{"compound": "Na3Np2S6U", "space_group": "C2/m, No. 12", "method": "DFT (r2SCAN)", "hull distance [meV per atom]": 1, "cohesion energy [eV atom⁻¹]": 4.80, "crystal density [g cm⁻³]": 5.59, "heat of formation with spin-orbit effects included [eV atom⁻¹]": -1.803}
{"compound": "Cd2Cl9Cs3Ge", "space_group": "P-3m1, No. 164", "method": "r2SCAN+rVV10", "hull distance [meV per atom]": 8, "cohesion energy [eV atom⁻¹]": 3.16, "crystal density [g cm⁻³]": 3.93}
{"compound": "Sc2ZrNi9", "space_group": "P63/mmc", "method": "r2SCAN+SOC", "spin-only magnetisation [T]": 0.08}
{"compound": "C15H17N3O3", "space_group": "P-1, No. 2", "method": "r2SCAN+rVV10", "average C Bader charge [e]": 0.42, "average H Bader charge [e]": 0.08, "average O Bader charge [e]": -1.18, "average N Bader charge [e]": -1.33}
{"compound": "brannerite O6PuTi2", "method": "r2SCAN+U", "EFG Vzz (Ti) [×10²¹ V/m²]": -1.42, "Ti-site field-gradient asymmetry parameter": 0.11, "absolute value of the nuclear quadrupole coupling constant of titanium [MHz]": 8.48, "frequency of the uppermost Ti NQR line [MHz]": 1.82}
{"compound": "a-Mg0.5Si0.5O0.75N0.5", "method": "r2SCAN+rVV10", "remark": "a learned potential made the glass", "Cahill–Pohl κ_min at 300 K [W m⁻¹ K⁻¹]": 1.4, "Cahill–Pohl κ_min in the high-temperature limit [W m⁻¹ K⁻¹]": 1.8, "longitudinal acoustic velocity [km/s]": 7.76, "shear wave velocity [km/s]": 4.33}
{"compound": "hexagonal O2SY2", "space_group": "P-3m1, No. 164", "method": "DFT (r2SCAN)", "vibrational Helmholtz energy A_vib at 50 K [meV per atom]": 53, "vibrational Helmholtz energy A_vib at 100 K [meV per atom]": 52, "vibrational Helmholtz energy A_vib at 200 K [meV per atom]": 42, "vibrational Helmholtz energy A_vib at 298 K [meV per atom]": 24, "vibrational Helmholtz energy A_vib at 600 K [meV per atom]": -72, "vibrational Helmholtz energy A_vib at 1000 K [meV per atom]": -256}
{"compound": "AlLaO6SrTi", "space_group": "R3, No. 146", "method": "DFT (r2SCAN)", "calculated bandgap [eV]": 3.44}